Simulation summary

KAlSi [F-43m]
functional: PBEsol+D3(BJ)
cell volume per atom: 23.5 Å³ per atom